Computed values

MgHfZrPd (#99) | r2SCAN+SOC | cell volume V (4 atoms): 79.62 Å³
Ga3NAs2 (#44) | GGA-PBE | cell volume V: 229.0 Å³ | number of formula units Z: 2
Al2NP (R3m) | PET-OMat-S (machine-learned potential) | cell volume V (hexagonal axes): 182.5 Å³ | number of atoms in the cell: 12
ScGa3P4 (#121) | r2SCAN+rVV10 | cell volume V (Z = 2): 345.6 Å³